Simulation summary

At the r2SCAN level, cubic CuPt7 (space group Fm-3m) shows a shortest Pt–Cu distance of 2.76 angstrom and a nearest-neighbour spacing d(Pt–Pt) of 2.76 angstrom.

According to r2SCAN+rVV10, Rb2HfCl4F2 (space group C2/m) has a shortest Hf–F distance of 1.97 angstrom, a shortest Hf–Cl distance of 2.47 angstrom and a shortest Rb–F distance of 2.81 angstrom.

At the r2SCAN level, VRhIr2 (space group Cmcm) shows a shortest V–Ir distance of 2.66 angstrom and a shortest V–Rh distance of 2.66 angstrom.

At the r2SCAN level, triclinic H8K2N4Zn (space group P-1) shows a shortest N–H distance of 1.02 angstrom, a shortest Zn–N distance of 2.04 angstrom and a shortest K–N distance of 2.79 angstrom.

At the r2SCAN level, Y2PdGeSi (space group C2/m) shows a nearest-neighbour spacing d(Si–Si) of 2.47 angstrom, a shortest Pd–Si distance of 2.48 angstrom, a nearest-neighbour spacing d(Ge–Ge) of 2.64 angstrom, a shortest Y–Ge distance of 2.94 angstrom and a shortest Y–Si distance of 2.98 angstrom.

At the r2SCAN level, tetragonal CaIn8 (space group I4/mmm) shows a nearest-neighbour spacing d(In–In) of 3.22 angstrom and a shortest Ca–In distance of 3.38 angstrom.

At the r2SCAN+rVV10 level, monoclinic AlSe2Te3Y6 (space group C2/m) shows a shortest Y–Al distance of 2.86 angstrom, a shortest Y–Se distance of 2.88 angstrom and a shortest Y–Te distance of 3.09 angstrom.

At the r2SCAN level, monoclinic Ca3Ga2Ge4O14 (space group C2) shows a shortest Ge–O distance of 1.71 angstrom, a shortest Ga–O distance of 1.83 angstrom and a shortest Ca–O distance of 2.32 angstrom.

At the r2SCAN level, trigonal CaF6NaPu (space group P3) shows a shortest Na–F distance of 2.31 angstrom, a shortest Ca–F distance of 2.36 angstrom and a shortest Pu–F distance of 2.37 angstrom.

According to r2SCAN, Ni3SiS4 (space group C2) has a shortest Si–S distance of 2.15 angstrom and a shortest Ni–S distance of 2.21 angstrom.

According to r2SCAN, orthorhombic BiFe2Y6 (space group Immm) has a nearest-neighbour spacing d(Fe–Fe) of 2.21 angstrom, a shortest Y–Fe distance of 2.86 angstrom and a shortest Y–Bi distance of 3.17 angstrom.

At the r2SCAN+rVV10 level, tetragonal Ga4Sb2SnTe (space group I-42m) shows a shortest Ga–Sn distance of 2.61 angstrom, a shortest Ga–Sb distance of 2.65 angstrom and a shortest Ga–Te distance of 2.74 angstrom.

At the r2SCAN+rVV10 level, rhombohedral Te2Ti (space group R-3m) shows a shortest Ti–Te distance of 2.77 angstrom.

At the r2SCAN level, SrPd3As2 (space group C2/m) shows a shortest Pd–As distance of 2.47 angstrom and a shortest Sr–As distance of 3.21 angstrom.

According to r2SCAN+rVV10, triclinic K3S6Tl2U (space group P-1) has a shortest U–S distance of 2.53 angstrom, a shortest Tl–S distance of 2.78 angstrom and a shortest K–S distance of 3.06 angstrom.

According to r2SCAN, tetragonal Ca2GeNSr (space group P4/mmm) has a shortest Ca–N distance of 2.40 angstrom, a shortest Sr–N distance of 2.59 angstrom and a shortest Sr–Ge distance of 3.39 angstrom.

At the r2SCAN level, monoclinic Cu11Rh (space group C2/m) shows a nearest-neighbour spacing d(Cu–Cu) of 2.50 angstrom and a shortest Rh–Cu distance of 2.55 angstrom.

According to r2SCAN, Ni3Sn4 (space group R-3m) has a nearest-neighbour spacing d(Ni–Ni) of 2.50 angstrom and a shortest Ni–Sn distance of 2.56 angstrom.

At the r2SCAN level, rhombohedral F6PbTi (space group R-3m) shows a shortest Ti–F distance of 1.87 angstrom and a shortest Pb–F distance of 2.68 angstrom.

According to r2SCAN+rVV10, orthorhombic AgBr5PbTl2 (space group Cmc21) has a shortest Ag–Br distance of 2.61 angstrom, a shortest Pb–Br distance of 3.02 angstrom and a shortest Tl–Br distance of 3.24 angstrom.

At the r2SCAN+U level, monoclinic Am2O6TaV (space group P21/c) shows a shortest Ta–O distance of 1.99 angstrom, a shortest V–O distance of 2.11 angstrom and a shortest Am–O distance of 2.40 angstrom.

According to r2SCAN, orthorhombic BCrFe (space group Ima2) has a nearest-neighbour spacing d(B–B) of 2.10 angstrom, a shortest Cr–B distance of 2.17 angstrom and a shortest Fe–B distance of 2.17 angstrom.

According to r2SCAN+U, NaPuMo2O8 (space group I-4) has a shortest Mo–O distance of 1.78 angstrom, a shortest Pu–O distance of 2.44 angstrom and a shortest Na–O distance of 2.49 angstrom.

According to r2SCAN, triclinic C6F6Na4O12Sn4 (space group P-1) has a shortest C–O distance of 1.23 angstrom, a shortest Sn–F distance of 2.06 angstrom and a shortest Na–F distance of 2.21 angstrom.

According to r2SCAN+rVV10, Ba3EuBr8 (space group I4/mmm) has a shortest Eu–Br distance of 3.20 angstrom and a shortest Ba–Br distance of 3.30 angstrom.

At the r2SCAN+rVV10 level, rhombohedral S6Tb3Y (space group R-3) shows a shortest Y–S distance of 2.67 angstrom and a shortest Tb–S distance of 2.71 angstrom.

According to r2SCAN, tetragonal Ge3La5N (space group I4/mcm) has a shortest La–N distance of 2.35 angstrom and a shortest La–Ge distance of 3.18 angstrom.

According to r2SCAN, tetragonal Au3Ca2SnZn4 (space group P-4m2) has a shortest Au–Zn distance of 2.50 angstrom, a shortest Zn–Sn distance of 2.69 angstrom and a shortest Ca–Zn distance of 3.26 angstrom.

At the r2SCAN+rVV10 level, monoclinic H2I3K3 (space group C2/m) shows a nearest-neighbour spacing d(H–H) of 0.75 angstrom, a shortest K–H distance of 2.81 angstrom, a shortest H–I distance of 3.08 angstrom and a shortest K–I distance of 3.47 angstrom.

At the r2SCAN+rVV10 level, monoclinic Cl6KMgPd (space group C2) shows a shortest Pd–Cl distance of 2.33 angstrom, a shortest Mg–Cl distance of 2.43 angstrom and a shortest K–Cl distance of 3.06 angstrom.

According to r2SCAN, SrMg2Al (space group Cmcm) has a shortest Mg–Al distance of 2.93 angstrom and a shortest Sr–Al distance of 3.34 angstrom.

At the r2SCAN level, GeTe2O6 (space group C2/c) shows a shortest Ge–O distance of 1.74 angstrom and a shortest Te–O distance of 1.88 angstrom.